Calculated properties

Task: estimate the DFT (r2SCAN) result for ZnGa3Al (No. 2).
Answer: ΔE_hull 102 meV atom⁻¹, cohesive energy 2.61 eV atom⁻¹, DOS(EF) 0.31 per eV per atom, unrenormalized Sommerfeld coefficient γ0 3.65 mJ/(mol K²) and ρ 5.83 g/cm3

Q: What does r2SCAN+U give for MgVO2 (No. 227)?
A: The vibrational entropy at 50 K is 0.8 J/(mol K), the vibrational entropy at 100 K is 7.6 J/(mol K), the vibrational entropy at 200 K is 34.0 J/(mol K), the vibrational entropy at 298 K is 60.8 J/(mol K), the vibrational entropy at 600 K is 120.8 J/(mol K) and the vibrational entropy at 1000 K is 169.2 J/(mol K).

Task: estimate the DFT (r2SCAN) result for La2PdZn3Ge4 (No. 115).
Answer: ΔE_hull 31 meV atom⁻¹, cohesive energy 3.81 eV atom⁻¹, DOS(EF) 0.30 per eV per atom, unrenormalized Sommerfeld coefficient γ0 7.1 mJ/(mol K²) and ρ 7.38 g/cm3

Q: What does r2SCAN+U give for MnGa2WO8 (No. 65)?
A: The vibrational entropy at 50 K is 11 J/(mol K), the vibrational entropy at 100 K is 43 J/(mol K), the vibrational entropy at 200 K is 125 J/(mol K), the vibrational entropy at 298 K is 202 J/(mol K), the vibrational entropy at 600 K is 376 J/(mol K) and the vibrational entropy at 1000 K is 520 J/(mol K).

Q: What does r2SCAN+rVV10 give for a-Si–Ba–B–La–O–N (31.1 at.% Si, 2.2 at.% Ba, 1.9 at.% B, 1.9 at.% La, 49.1 at.% O and 13.9 at.% N) (remark: a learned potential made the glass)?
A: The vibrational entropy at 300 K is 1.73 k_B per atom and the ZPVE is 102 meV atom⁻¹.

Task: estimate the PBEsol+DMFT result for Ir2Co3PtAl2 (No. 47) (+1% biaxial strain parallel to (001)).
Answer: Sommerfeld coefficient γ 58.032 mJ/(mol K²)

Task: estimate the PBEsol+DMFT result for TiSnTe (No. 129).
Answer: Sommerfeld coefficient γ 2.841 mJ/(mol K²)

Task: estimate the DFT (r2SCAN) result for FeIr (No. 221).
Answer: ΔE_hull 0.0 meV atom⁻¹, cohesive energy 6.09 eV atom⁻¹, DOS(EF) 0.24 per eV per atom, unrenormalized Sommerfeld coefficient γ0 1.14 mJ/(mol K²), ρ 15.41 g/cm3 and formation energy E_f calculated with spin–orbit coupling (SOC) -0.189 eV atom⁻¹

Q: What does PBEsol+DMFT give for TiZr2Al (No. 139) (cell parameters taken from ScZr2Al)?
A: The Sommerfeld coefficient γ is 9.648 mJ/(mol K²).

Q: What does PBEsol+DMFT give for LaFeRhSi2 (No. 22)?
A: The Sommerfeld coefficient γ is 6.980 mJ/(mol K²).

Q: What does PBEsol+DMFT give for CoCu5Al (I4mm)?
A: The Sommerfeld coefficient γ is 44.912 mJ/(mol K²).

Q: What does DFT (r2SCAN) give for NiRuRhIr (No. 160)?
A: The ΔE_hull is 68 meV atom⁻¹, the cohesive energy is 5.84 eV atom⁻¹, the DOS(EF) is 1.20 per eV per atom, the unrenormalized Sommerfeld coefficient γ0 is 11.28 mJ/(mol K²), the ρ is 14.33 g/cm3 and the formation energy E_f calculated with spin–orbit coupling (SOC) is 0.033 eV atom⁻¹.

Task: estimate the DFT (r2SCAN) result for ZrTiCo2 (P4/mmm).
Answer: ΔE_hull 33 meV atom⁻¹, cohesive energy 5.29 eV atom⁻¹, DOS(EF) 0.57 per eV per atom, unrenormalized Sommerfeld coefficient γ0 5.40 mJ/(mol K²) and ρ 7.16 g/cm3

Task: estimate the PBEsol+DMFT result for Co4Cu (No. 166).
Answer: Sommerfeld coefficient γ 53.40 mJ/(mol K²)

Task: estimate the DFT (r2SCAN) result for Ti5B2Te (I4/mcm).
Answer: ΔE_hull 47 meV atom⁻¹, cohesive energy 5.38 eV atom⁻¹, DOS(EF) 0.93 per eV per atom, unrenormalized Sommerfeld coefficient γ0 17.44 mJ/(mol K²), ρ 5.61 g/cm3 and formation energy E_f calculated with spin–orbit coupling (SOC) -0.617 eV atom⁻¹

Task: estimate the DFT-PBEsol result for W2FeB2 (No. 71).
Answer: wavenumber of the lowest-lying optical phonon at the Brillouin zone centre (negative if imaginary) 172.9 cm⁻¹, average linear thermal expansion coefficient at room temperature 5.394 ×10⁻⁶ K⁻¹, mean Gruneisen parameter ⟨γ⟩ (300 K) 1.817, Cp(300 K) 99.70 J/(mol K) and entropy at 298.15 K 103.20 J/(mol K)

Q: What does DFT (r2SCAN) give for TiFeRuGe (No. 216)?
A: The molar heat capacity at constant volume at 50 K is 10.8 J/(mol K), the molar heat capacity at constant volume at 100 K is 45.6 J/(mol K), the molar heat capacity at constant volume at 200 K is 79.6 J/(mol K), the molar heat capacity at constant volume at 298 K is 90.0 J/(mol K), the molar heat capacity at constant volume at 600 K is 97.2 J/(mol K) and the molar heat capacity at constant volume at 1000 K is 98.8 J/(mol K).

Q: What does PBEsol+DMFT give for Ru4PtGa5 (No. 123)?
A: The Sommerfeld coefficient γ is 23.76 mJ/(mol K²).

Q: What does DFT (r2SCAN) give for Au8Al3 with 3 of 32 Au atoms replaced by Zn and 5 of 12 Al atoms by Bi (remark: it fails the test of stability)?
A: The volume change on formation from the elements is 0.247 %, the enthalpy of formation is -0.138 eV/atom and the energy relative to the lowest-energy decomposition products is 0.063 eV/atom.

Task: estimate the r2SCAN+rVV10 result for BaPtAs (No. 198).
Answer: ΔE_hull 0.0 meV atom⁻¹, cohesive energy 4.95 eV atom⁻¹, DOS(EF) 0.29 per eV per atom, unrenormalized Sommerfeld coefficient γ0 2.04 mJ/(mol K²), ρ 8.88 g/cm3 and formation energy E_f calculated with spin–orbit coupling (SOC) -1.125 eV atom⁻¹

Task: estimate the PBEsol+DMFT result for TiZn2Al5 (C2/m) (+2% biaxial strain in the (010) plane, other dimensions held).
Answer: Sommerfeld coefficient γ 6.424 mJ/(mol K²)

Task: estimate the PBEsol+DMFT result for HfTiZrPd (No. 99).
Answer: Sommerfeld coefficient γ 8.876 mJ/(mol K²)

Q: What does PBEsol+DMFT give for NiCu3 (No. 12)?
A: The Sommerfeld coefficient γ is 7.872 mJ/(mol K²).

Task: estimate the DFT (r2SCAN) result for Al2CO (No. 33).
Answer: molar heat capacity at constant volume at 50 K 2.8 J/(mol K), molar heat capacity at constant volume at 100 K 16.0 J/(mol K), molar heat capacity at constant volume at 200 K 46.0 J/(mol K), molar heat capacity at constant volume at 298 K 65.6 J/(mol K), molar heat capacity at constant volume at 600 K 88.4 J/(mol K) and molar heat capacity at constant volume at 1000 K 95.2 J/(mol K)